According to r2SCAN+rVV10, WGe2 (tungsten germanide) in I4/mmm has a unit-cell volume of 89.82 Å³ and a number of formula units Z of 2.

At the HISS level, MoRuSi in Pnma shows a unit-cell volume of 162.9 Å³ and a number of formula units Z of 4.